MnV5P6O24 (P1) was studied in HSE06, where its theoretical direct band gap equals 0.82 eV.

Li3B3As2O9 (P21/c) was studied in r²SCANh, where its theoretical direct band gap equals 5.44 eV, its theoretical E_g (with SOC) equals 5.36 eV, its mass density equals 3.15 g/cm³ and its formation energy with respect to competing phases equals 171 meV/atom.